Simulation summary

Formula	Space group	Theory	Result
Sr₂EuBiO₃	C2, #5	r²SCAN+rVV10	M_tot per f.u. 6.00 μ_B
FeCo₂	Cmcm, #63	vdW-DF-cx	magnetic moment per formula unit 5.19 μB